DFT results

ordered MoS0.5Se1.5 (Pmm2)
functional: rVV10
unit cell volume (12 atoms): 247.7 Å³